formula; symmetry; theory; remark; result
MoCrAs4; P2; PET-OMat-S (machine-learned potential); -; conventional cell volume (6 atoms) 110.1 Å³
LuYAl2O6; Pmn21; LDA; -; "conventional cell volume 194.4 Å³; number of formula units Z 2"
cubic CaGeO3 perovskite; -; HISS; -; "conventional cell volume (5 atoms) 51.07 Å³; volume per atom 10.21 Å³"
BeCo3O4; I-42m; PET-OMat-S (machine-learned potential); not the ground state; conventional cell volume (16 atoms) 171.2 Å³
YAl3B2N6; P3m1; r2SCAN; -; "conventional cell volume (12 atoms) 128.8 Å³; volume per atom 10.74 Å³"
Cu2Ag5In3; Pm; PET-MAD-S 1.6 (machine-learned potential); -; "conventional cell volume 184.1 Å³; number of atoms in the cell 10"
Ca3Zn2Ge3; Cmcm; r2SCAN; -; "conventional cell volume 687.0 Å³; number of formula units Z 4; volume per atom 21.47 Å³"
RbCu2S2; I4/m; r2SCAN; -; "conventional cell volume (40 atoms) 869.2 Å³; volume per atom 21.73 Å³"
MgAuZn2; I-4m2; PET-MAD-S 1.6 (machine-learned potential); -; "conventional cell volume 127.3 Å³; number of formula units Z 2; volume per atom 15.92 Å³"
wurtzite ZnS; -; HSE06; -; conventional cell volume (Z = 2) 79.96 Å³
Rb4IBr3; Pm-3m; PET-OMAD-S (machine-learned potential); -; "conventional cell volume 339.4 Å³; number of atoms in the cell 8"
NbMo2; P-3m1; PBEsol; -; conventional cell volume (3 atoms) 47.86 Å³